DFT results

* Na2PuSe2S (C2/m): r2SCAN meta-GGA electron DOS mass m_de 8.4 m_e, N_c at 300 K 6.1e+20 cm⁻³, energy separation to the next conduction band of the same spin 0.00 eV, E_CBM(opposite spin) − E_CBM 1.47 eV, hole effective mass m_h* 1.4 m_e, hole density-of-states effective mass 1.4 m_e
* InGa4S7 (Pmn21): r2SCAN+rVV10 electron DOS mass m_de 2.2 m_e, N_c at 300 K 8.4e+19 cm⁻³, energy separation to the next conduction band of the same spin 0.00 eV, hole effective mass m_h* 11 m_e, hole density-of-states effective mass 11 m_e, hole effective density of states (Nv) at 300 K 8.8e+20 cm⁻³